{"formula": "phoenicochroite (dilead chromate oxide)", "xc": "r2SCAN", "remark": "without LO-TO splitting", "top zone-centre optical mode [cm^-1]": 907}
{"formula": "scheelite-type lanthanum orthoarsenate", "case": "point defect Zr(La), at the defect's most favorable μ limit", "xc": "r2SCAN with HSE06 band edges", "remark": "further charges may be stable", "formation energy (EF = Eg/2) [eV]": 1.25}
{"formula": "HfTi3CN3", "sg": "P4mm", "xc": "PBEsol", "elastic constant C33 [GPa]": 564.0, "elastic constant C44 [GPa]": 163.4, "Hill-averaged Poisson ratio": 0.217, "longitudinal sound speed in the polycrystalline material [km s⁻¹]": 8.262, "aggregate shear-wave velocity VS [km s⁻¹]": 4.965, "Debye temperature (elastic) [K]": 756.6}
{"formula": "Ag3PO4", "sg": "C2/c", "case": "electrons", "xc": "HSE06 + spin-orbit coupling", "Seebeck coefficient (1e+18 cm⁻³ doping, 300 K) [μV/K]": -419, "Seebeck coefficient (1e+19 cm⁻³ doping, 300 K) [μV/K]": -226, "Seebeck coefficient (1e+20 cm⁻³ doping, 300 K) [μV/K]": -76}
{"formula": "Pd2Cr", "sg": "P21/m", "case": "under biaxial strain of +2.4% in the (001) plane, other dimensions fixed", "xc": "PBEsol", "total magnetic moment per atom [μB per atom]": 0.0}
{"formula": "Al8RhCoRu6", "sg": "Cmmm", "xc": "r2SCAN", "volume [Å^3/atom]": 13}
{"formula": "V2OF5", "sg": "P1", "xc": "r2SCAN+U and HSE06", "remark": "signs depend on the cell's orientation", "piezoelectric constant d11 [pC/N]": -0.2, "piezoelectric constant d12 [pC/N]": -0.5, "piezoelectric constant d13 [pC/N]": 0.8, "piezoelectric constant d14 [pC/N]": -1.2, "piezoelectric constant d15 [pC/N]": -0.9, "piezoelectric constant d16 [pC/N]": -0.6}
{"formula": "molybdenum(IV) oxide", "sg": "R3m", "xc": "r2SCAN+U+rVV10", "nearest-neighbour bond length d(Mo–O) [Å]": 2.02}